Computed values

With HISS, we obtain for Fe2NiSn (P4/mmm) (remark: another spin order may be lower) a net moment per formula unit of 6.38 μB.
With r2SCAN+rVV10, we obtain for orthorhombic perovskite TlCaCl3 (Pnma) a net moment per formula unit of 0.00 μB.
Calculations on Ba6Os2N6O (R-3) with DFT-r2SCAN yield a net moment per formula unit of 2.00 μB.
With DFT-r2SCAN, we obtain for Ba24Hf5WO36 (P-3) (remark: the magnetic order is undecided) a net moment per formula unit of 2.00 μB.
With r2SCAN+rVV10, we obtain for NaLaTc2O6 (Pmc21) a net moment per formula unit of 0.00 μB.
With r2SCAN+rVV10, we obtain for AgFeBr2I2 (C2) a net moment per formula unit of 0.00 μB.
Calculations on KSiH3 (Pnma) with r2SCAN+rVV10 yield a net moment per formula unit of 0.00 μB.
With DFT-HSE06, we obtain for FeAs (I4_1md) (remark: another spin order may be lower) a net moment per formula unit of 2.92 μB.